Calculated properties

Formula, Space group, System, expt., Method, Effective mass of electrons [m0]
InGaSeTe, "P3m1, no. 156", -, -, r2SCAN+D4+SOC, 0.14
chalcopyrite CuAlS2, I-42d, +4.5% shear strain between [100] and [001], "unstrained CuAlS2 (I-42d): electron mass 0.12 m_e (single crystal, exciton reflectivity analysis)", PBEsol+D3(BJ), 0.42
NaBaHgAs, "F-43m, no. 216", -, -, r2SCAN+rVV10, 0.21
C17H15BrOS, P21, -, -, r2SCAN+rVV10, 12.00